DFT results

formula; space group; method; result
ZnIn₂GeN₄; I4̄; r2SCAN+rVV10; "unit cell volume 211.4 Å³; number of atoms in the cell 16; volume per atom 13.21 Å³"
Bi2Se3; Pnma; PET-OMat-S (machine-learned potential); unit cell volume (Z = 4) 606.4 Å³
CoAl₄; I4/mmm; GGA-PBEsol; "unit cell volume 142.6 Å³; number of formula units Z 2"
HfZrTiN₃; I4mm; PET-OMat-S (machine-learned potential); unit cell volume (12 atoms) 135.4 Å³
Heusler Co2NbAl; Fm-3m; GGA-PBE; volume of the conventional unit cell (16 atoms) 212.0 Å³
Li2MgI4; Cmmm; optB88-vdW; "cell volume 424.7 Å³; number of formula units Z 2"
W₃Zn; Pm3̄n; GGA-PBEsol; "unit cell volume 120.0 Å³; number of atoms in the cell 8"
TlYI₄; Pbcn; r2SCAN meta-GGA; volume of the unit cell (24 atoms) 1145 Å³
CaCu₄Al₈; I4/mmm; r2SCAN meta-GGA; volume of the unit cell (Z = 2) 392.6 Å³
Pt3Ni3GeSi5; P4mm; PET-OMat-S (machine-learned potential); "volume of the conventional unit cell 163.3 Å³; number of formula units Z 1; volume per atom 13.61 Å³"
ZnSnS2; P4mm; DFT-LDA; unit cell volume (Z = 1) 84.03 Å³
Ru₂Ga₃; I4/mmm; r2SCAN meta-GGA; volume of the unit cell (10 atoms) 137.8 Å³
In3GaTe2Se2; Cm; DFT-LDA; "cell volume V 488.3 Å³; number of formula units Z 2"
CuCdAlTe3; Cm; GAM; "cell volume 390.6 Å³; number of formula units Z 2"
copper indium disulfide (CuInS₂); Cmmm; r2SCAN meta-GGA; "unit cell volume 356.8 Å³; number of atoms in the cell 16; volume per atom 22.30 Å³"
wurtzite cadmium monosulfide; P6₃mc; PET-OMAD-S+D3(BJ) (machine-learned potential); unit cell volume (Z = 2) 96.16 Å³